Simulation summary

Formula  Space group  Case  Functional  Result
BeNi<sub>2</sub>Si  P4/mmm, No. 123  -  HSE12s  elastic constant C13 173.7 GPa; elastic constant C33 274.1 GPa; elastic constant C44 120.4 GPa; Poisson's ratio (Hill average) 0.339
NiAs-type ScTe  -  -  r2SCAN+rVV10  elastic constant C13 61.25 GPa; elastic constant C33 117.0 GPa; elastic constant C44 65.46 GPa; Poisson's ratio (Hill average) 0.264; longitudinal speed of sound in a polycrystal 4.644 km/s; transverse speed of sound in a polycrystal 2.631 km/s
ordered CdS<sub>0.8</sub>Se<sub>0.2</sub>  I-4, No. 82  -  PBEsol  elastic constant C13 53.01 GPa; elastic constant C33 72.12 GPa; elastic constant C44 25.41 GPa; Poisson's ratio (Hill average) 0.368; longitudinal speed of sound in a polycrystal 4.040 km/s; transverse speed of sound in a polycrystal 1.845 km/s
Co<sub>4</sub>Al<sub>3</sub>Si  P4/mmm, No. 123  -  PBEsol  elastic constant C13 157.8 GPa; elastic constant C33 266.8 GPa; elastic constant C44 145.3 GPa; largest spin moment on one atom 0.465 μB; Poisson's ratio (Hill average) 0.273; longitudinal speed of sound in a polycrystal 7.292 km/s
Ir<sub>2</sub>CoAl<sub>4</sub>  P4/mmm, No. 123  cell parameters taken from Cu<sub>2</sub>CoAl<sub>4</sub>  r2SCAN  elastic constant C13 195.1 GPa; elastic constant C33 292.2 GPa; elastic constant C44 99.85 GPa; largest spin moment on one atom 0.756 μB; Poisson's ratio (Hill average) 0.342; longitudinal speed of sound in a polycrystal 5.821 km/s
ZrTiAg  I4mm, No. 107  -  HSE06  elastic constant C13 92.94 GPa; elastic constant C33 147.0 GPa; elastic constant C44 73.27 GPa; Poisson's ratio (Hill average) 0.300; longitudinal speed of sound in a polycrystal 5.040 km/s; transverse speed of sound in a polycrystal 2.696 km/s
BeCu<sub>2</sub>I<sub>4</sub>  I-42m, No. 121  -  r2SCAN  elastic constant C13 23.69 GPa; elastic constant C33 42.47 GPa; elastic constant C44 22.05 GPa; Poisson's ratio (Hill average) 0.272; longitudinal speed of sound in a polycrystal 3.014 km/s; transverse speed of sound in a polycrystal 1.688 km/s
Ga<sub>2</sub>AlPAs<sub>2</sub>  P3m1, No. 156  -  PBEsol  elastic constant C13 36.85 GPa; elastic constant C33 150.6 GPa; elastic constant C44 39.08 GPa; Poisson's ratio (Hill average) 0.253; Vickers hardness (empirical estimate) 6.717 GPa; longitudinal speed of sound in a polycrystal 5.540 km/s
ScTlSe<sub>2</sub>  P6<sub>3</sub>/mmc, No. 194  -  PBEsol  elastic constant C13 32.55 GPa; elastic constant C33 96.26 GPa; elastic constant C44 29.23 GPa; Poisson's ratio (Hill average) 0.263; longitudinal speed of sound in a polycrystal 3.569 km/s; transverse speed of sound in a polycrystal 2.023 km/s
CuCd<sub>2</sub>ScTe<sub>4</sub>  I-42m, No. 121  -  r2SCAN  elastic constant C13 38.93 GPa; elastic constant C33 53.61 GPa; elastic constant C44 16.71 GPa; Poisson's ratio (Hill average) 0.372; longitudinal speed of sound in a polycrystal 3.368 km/s; transverse speed of sound in a polycrystal 1.521 km/s
TiSi<sub>3</sub>C<sub>4</sub>  P-4m2, No. 115  -  GFN1-xTB (tight binding)  elastic constant C13 133.3 GPa; elastic constant C33 259.1 GPa; elastic constant C44 83.75 GPa; Poisson's ratio (Hill average) 0.299; longitudinal speed of sound in a polycrystal 9.513 km/s; transverse speed of sound in a polycrystal 5.091 km/s
Sc<sub>2</sub>SbBi  R-3m, No. 166  -  PBEsol  elastic constant C13 54.36 GPa; elastic constant C33 95.89 GPa; elastic constant C44 52.01 GPa; Poisson's ratio (Hill average) 0.286; longitudinal speed of sound in a polycrystal 4.061 km/s; transverse speed of sound in a polycrystal 2.223 km/s